Calculated properties

## Ag2Ta4O11 in R-3c
DFT (r2SCAN) results
phonon contribution to the entropy (T = 50 K): 53 J/(mol K)
phonon contribution to the entropy (T = 100 K): 136 J/(mol K)
phonon contribution to the entropy (T = 200 K): 286 J/(mol K)
phonon contribution to the entropy (T = 298 K): 406 J/(mol K)
phonon contribution to the entropy (T = 600 K): 661 J/(mol K)
phonon contribution to the entropy (T = 1000 K): 869 J/(mol K)

## ordered Zr0.5Ti0.5B2 in No. 71
DFT (r2SCAN) results
hull distance: 49 meV atom⁻¹
E_coh: 6.90 eV atom⁻¹
density of states at the Fermi level: 0.11 per eV per atom
bare electronic specific heat coefficient γ: 0.75 mJ/(mol K²)
density: 5.33 g/cm3

## KPu3Br8 in No. 221
r2SCAN+rVV10 results
hull distance: 0.0 meV atom⁻¹
E_coh: 3.91 eV atom⁻¹
density of states at the Fermi level: 1.11 per eV per atom
bare electronic specific heat coefficient γ: 31.3 mJ/(mol K²)
density: 6.13 g/cm3
formation energy per atom including spin-orbit coupling: -1.848 eV atom⁻¹

## 4H-SiC
DFT (r2SCAN) results
entropy S at T = 298.15 K: 16.270 J/(mol K)
experiment: SiC (phase not stated): standard entropy 16.54 J/(mol K) (298 K)

## Sr2Rh3AuSn4 in No. 115
DFT (r2SCAN) results
hull distance: 61 meV atom⁻¹
E_coh: 4.26 eV atom⁻¹
density of states at the Fermi level: 0.57 per eV per atom
bare electronic specific heat coefficient γ: 13.3 mJ/(mol K²)
density: 8.37 g/cm3
formation energy per atom including spin-orbit coupling: -0.623 eV atom⁻¹

## Y3HfP4 in No. 65
DFT (r2SCAN) results
hull distance: 12 meV atom⁻¹
E_coh: 5.78 eV atom⁻¹
density of states at the Fermi level: 0.19 per eV per atom
bare electronic specific heat coefficient γ: 3.68 mJ/(mol K²)
density: 5.53 g/cm3
formation energy per atom including spin-orbit coupling: -1.750 eV atom⁻¹

## Ag3Te2 in No. 72
DFT (r2SCAN) results
hull distance: 31 meV atom⁻¹
E_coh: 2.69 eV atom⁻¹
density of states at the Fermi level: 0.43 per eV per atom
bare electronic specific heat coefficient γ: 5.05 mJ/(mol K²)
density: 7.98 g/cm3
formation energy per atom including spin-orbit coupling: -0.062 eV atom⁻¹

## Cr4N in No. 65
PBEsol+DMFT results
Sommerfeld parameter γ: 20.690 mJ/(mol K²)